Computed values

Q: What does DFT (PBE) give for rock-salt GaP?
A: The unit-cell volume (Z = 4) is 137.4 Å³.